Simulation summary

- cubic CaF2(110)/cubic ZnSe(110) interface: r²SCAN+rVV10 with HSE06 band edges VBO (CaF2 − ZnSe) -4.59 eV, CBO (CaF2 − ZnSe) 2.56 eV
- Mg6Rh2Pd [P-3m1]: PBEsol softest optical mode frequency at q = 0 (negative if unstable) 80.91 1/cm, phonon resistivity ρ_ph perpendicular to c at T = 300 K 6.337 uOhm cm, ρ_c (phonon-limited, 300 K) 9.236 uOhm cm, EPC constant λ 0.140, electronic mean free path at T = 300 K 26.11 nm
- Ti2Ni2RhPtAl2 [P-4m2]: r2SCAN orbital-resolved DOS at E_F for Ti 3d (eV⁻¹ per Ti atom) 0.47, orbital-resolved DOS at E_F for Ni 3d (eV⁻¹ per Ni atom) 0.47, orbital-resolved DOS at E_F for Rh 4d (eV⁻¹ per Rh atom) 0.29, orbital-resolved DOS at E_F for Pt 5d (eV⁻¹ per Pt atom) 0.16, orbital-resolved DOS at E_F for Al 3p (eV⁻¹ per Al atom) 0.16
- HfMo3N4 [I4/mmm]: r2SCAN volume 10.5 A^3/atom
- RbSmMo2O8 [Pbcn], molybdenum antisite on the samarium site (Mo_Sm): r²SCAN with HSE06 band edges (remark: 4f levels left out) ε(1+/2+) − E_v 2.06 eV, E_c − ε(1+/2+) 3.05 eV, ε(0/1+) − E_v 2.98 eV, donor ionization energy (0/1+) 2.13 eV
- Ca2GaSbP [P2_1/m]: r²SCAN+rVV10 bare conduction-electron plasma energy E_p 2.12 eV, minimum unscreened plasma energy over polarizations 1.49 eV, lowest plasmon energy 13.53 eV, α_s (opaque sample) 66 %, daylight transmission at 10 nm thickness 42 %, spectral width of the hyperbolic regime 0.04 eV
- Y2ZnIn [Amm2]: LDA DOS near E_F (about ±0.2 eV) 1.076 states/eV per atom, mean magnitude of the group velocity on the Fermi surface 2.636 10⁵ m/s
- IrPS [Pca2_1]: r2SCAN V_zz at the P nucleus 10.6 ×10²¹ V/m², η_Q(P) 0.02, V_zz at the S nucleus 6.75 ×10²¹ V/m², η_Q(S) 0.06, absolute value of eQV_zz/h at the sulfur nucleus 11.3 MHz, highest-frequency S NQR line 5.66 MHz